First-principles data

Compound  Symmetry  Functional  Flat-lens zone efficiency at λ = 633 nm [%]
tetragonal ordered MgTe0.25Se0.5S0.25  P-4m2  Meep, on r²SCAN+rVV10 with the gap of HSE06  38.3